First-principles data

According to r²SCAN, Li5Sn (space group P6/mmm) has a unit cell volume of 109.3 Å³ and a number of formula units Z of 1.
At the MS-B86bl level, Ba5Bi2O2 (space group P4/mmm, #123) shows a unit cell volume (Z = 1) of 315.5 Å³.
According to MACE-MPA-0 (machine-learned potential), IrCu (space group P4/mmm, #123) has a unit cell volume of 26.61 Å³ and a number of atoms in the cell of 2.
According to SevenNet-l3i5 (machine-learned potential), Sn3AsO4F3 (space group R3, #146) has a unit cell volume (hexagonal axes, 33 atoms) of 666.1 Å³.
At the MACE-MPA-0 (machine-learned potential) level, FePt2Ni (space group Pmmm) shows a unit cell volume of 54.97 Å³ and a number of formula units Z of 1.
According to r²SCAN, MgTaN2 (space group R-3m, #166) has a unit cell volume (hexagonal axes) of 124.1 Å³, a number of formula units Z of 3 and a volume per atom of 10.34 Å³.
At the r2SCAN+D4 level, C2NS2Br3 (space group P-1) shows a unit cell volume of 377.0 Å³ and a number of formula units Z of 2.
According to r²SCAN, 3C-carborundum (space group F-43m, #216) has a unit cell volume (8 atoms) of 82.64 Å³.
At the r²SCAN level, InGaAl2N4 (space group R3m, #160) shows a unit cell volume (hexagonal axes) of 285.7 Å³ and a number of formula units Z of 3.
According to MACE-MPA-0 (machine-learned potential), Pt4GaSn (space group P4/mmm, #123) has a unit cell volume (Z = 1) of 109.9 Å³.
At the RPBE level, 211 MAX phase vanadium aluminium carbide shows a unit cell volume (8 atoms) of 97.92 Å³.
According to GFN1-xTB (tight binding), CSi3 (space group P3m1, #156) has a unit cell volume (8 atoms) of 130.0 Å³.
At the HSE06 level, Ba3CaBe2N4 (space group Amm2, #38) shows a unit cell volume of 380.5 Å³ and a number of atoms in the cell of 20.
According to r²SCAN, Al4PNS3 (space group P-6m2, #187) has a unit cell volume of 151.6 Å³ and a number of formula units Z of 1.
At the r2SCAN+rVV10 level, PbCPH6Br3 (space group Pm, #6) shows a unit cell volume (Z = 1) of 215.4 Å³.
At the MACE-MPA-0 (machine-learned potential) level, Hf4Zr3Mn (space group Pmm2) shows a unit cell volume of 173.3 Å³ and a number of atoms in the cell of 8.